DFT results

HSE06 with spin-orbit coupling run on Ag1 Bi1 Hg1 I6 [C2, No. 5] finished: spin splitting at the conduction edge in HSE06 = 358 meV